Simulation summary

When CaFeOTe (space group P21/m) is calculated with PBEsol+SOC, the magnetic moment is 0.00 μB/formula unit. We ran PBE on Eu2AlTaO6 (space group R-3) and found that its total magnetic moment is 14.0 μB per formula unit. We ran r2SCAN on Cu3PTe2S2 (space group Pmn21) and found that its net moment is 0.00 μB/formula unit. We ran r2SCAN+rVV10 on cesium strontium iodide (space group Cmcm) and found that its magnetic moment per formula unit is 0.00 μB. When Co2TiSnO6 (space group R3) is calculated with r2SCAN (remark: another spin order may be lower), the magnetic moment is 6.0 μB/formula unit. We ran RPBE on CoCu3 (space group R-3m) (remark: other calculations of this phase find no net moment) and found that its magnetic moment per formula unit is 1.59 μB. When PbNi3O6 (space group Cmcm) is calculated with r2SCAN+rVV10, the magnetic moment is 0.00 μB per formula unit. We ran r2SCAN+rVV10 on InNiO2 (space group C2/m) (remark: another spin order may be lower) and found that its total magnetic moment per formula unit is 1.02 μB. We ran OFR2 on Ta2N3 (space group P21/m) (remark: the magnetic order is undecided) and found that its net magnetic moment is 0.16 μB/formula unit. When Mn2RhPd (space group Cmmm) is calculated with r2SCAN, the magnetic moment is 0.00 μB per formula unit. We ran r2SCAN on BaAgGe (space group P-6m2) and found that its magnetic moment is 0.00 μB per formula unit. We ran r2SCAN on EuFe2Si2 (space group I4/mmm) and found that its magnetic moment is 0.00 μB per formula unit. We ran r2SCAN+rVV10 on Cs2PbI2Cl2 (space group I4/mmm) and found that its magnetic moment is 0.00 μB/formula unit. When copper(I) perrhenate (space group P2/c) is calculated with r2SCAN, the net moment per formula unit is 0.00 μB. When Zn2In2N3F (space group Pmc21) is calculated with r2SCAN+rVV10, the net magnetic moment is 0.00 μB/formula unit. When CsLi2Bi (space group R-3m) is calculated with r2SCAN+rVV10, the M_tot is 0.00 μB per formula unit.